Simulation summary

- tetragonal Co$_{5}$Rh$_{6}$Si in P4/mmm, #123: r2SCAN meta-GGA volume of the conventional unit cell 154.1 Å³, number of formula units Z 1
- rhombohedral Ca$_{2}$AuP in R3m, #160: r2SCAN meta-GGA unit cell volume (hexagonal axes) 323.7 Å³, number of atoms in the cell 12
- V9CoB6 in I4/m: DFT (PBE) unit cell volume 322.6 Å³, number of formula units Z 2
- monoclinic ordered AgInSe$_{1.5}$Te$_{0.5}$ in C2, #5: DFT (PBEsol) volume of the unit cell 458.2 Å³, number of atoms in the cell 16
- Y2Pt3Zn in P21/m: r2SCAN meta-GGA unit-cell volume 234.1 Å³, number of atoms in the cell 12, volume per atom 19.51 Å³
- BiCu3O2(SeO3)2Cl in Pmmn: B3LYP volume of the conventional unit cell (30 atoms) 468.6 Å³
- cubic Au$_{2}$As in Fd$\bar{3}$m, #227: DFT (PBEsol) unit-cell volume 451.9 Å³, number of atoms in the cell 24
- monoclinic CoTe$_{3}$ in P2$_{1}$/c, #14: r2SCAN+rVV10 volume of the conventional unit cell (32 atoms) 758.4 Å³
- tetragonal carbon disulphide (CS$_{2}$) in P4$_{2}$/mnm, #136: PBEsol+D3 cell volume V 147.3 Å³, number of formula units Z 2
- monoclinic SnSi$_{2}$GeO$_{8}$ in Pm, #6: rigid-ion Morse (force field) cell volume 113.5 Å³, number of formula units Z 1
- monoclinic BaNi$_{2}$TiO$_{6}$ in C2/m, #12: r2SCAN+U volume of the unit cell 1862 Å³, number of atoms in the cell 160
- orthorhombic Sc$_{2}$ZrN$_{2}$ in Immm, #71: r2SCAN meta-GGA unit-cell volume 141.9 Å³, number of formula units Z 2, volume per atom 14.19 Å³